Calculated properties

scandium iridium palladium silicide (Sc2IrPd3Si4) in No. 115 by DFT (r2SCAN) -> ρ × λ (worst axis) 15.1 ×10⁻¹⁶ Ω m²
platinum silver boride (Pt6AgB3) in No. 8 by DFT (r2SCAN) -> ρ × λ (worst axis) 28.7 ×10⁻¹⁶ Ω m²
strontium platinum gallium silicide (SrPtGa2Si) in No. 44 by DFT (r2SCAN) -> ρ × λ (worst axis) 21.5 ×10⁻¹⁶ Ω m²
LaMnGe3 in Cmmm by DFT (r2SCAN) -> ρ × λ (worst axis) 109 ×10⁻¹⁶ Ω m²
hafnium silicide (Hf10Si7) in No. 162 by DFT (r2SCAN) -> ρ × λ (worst axis) 41.6 ×10⁻¹⁶ Ω m²
HfMnZn17 intermetallic in No. 160 by DFT (r2SCAN) -> ρ × λ (worst axis) 23.7 ×10⁻¹⁶ Ω m², degree of spin polarization of the current -12 %
Ca2La2Mg3 in Cmmm by DFT (r2SCAN) -> ρ × λ (worst axis) 63.4 ×10⁻¹⁶ Ω m²
calcium scandium platinum germanide (Ca2ScPt4Ge3) in No. 115 by DFT (r2SCAN) -> ρ × λ (worst axis) 24.5 ×10⁻¹⁶ Ω m²
tantalum copper silicide (TaCuSi) in No. 62 by DFT (r2SCAN) -> ρ × λ (worst axis) 64.3 ×10⁻¹⁶ Ω m²
lanthanum aluminum germanide (La2AlGe6) in No. 12 by DFT (r2SCAN) -> ρ × λ (worst axis) 68.1 ×10⁻¹⁶ Ω m²
Mg5Zn4 in P63/mcm by DFT (r2SCAN) -> ρ × λ (worst axis) 11.7 ×10⁻¹⁶ Ω m²
gold gallium germanide (Au8Ga2Ge) in No. 12 by DFT (r2SCAN) -> ρ × λ (worst axis) 18.6 ×10⁻¹⁶ Ω m²
BaZn2GeSi in I4mm by DFT (r2SCAN) -> ρ × λ (worst axis) 44.5 ×10⁻¹⁶ Ω m²
Y2PtAu intermetallic in No. 26 by DFT (r2SCAN) -> ρ × λ (worst axis) 24.7 ×10⁻¹⁶ Ω m²
Ag7Au2In2Sn intermetallic in No. 44 by DFT (r2SCAN) -> ρ × λ (worst axis) 22.8 ×10⁻¹⁶ Ω m²
Pd8P2Te in No. 12 by DFT (r2SCAN) -> ρ × λ (worst axis) 23.4 ×10⁻¹⁶ Ω m²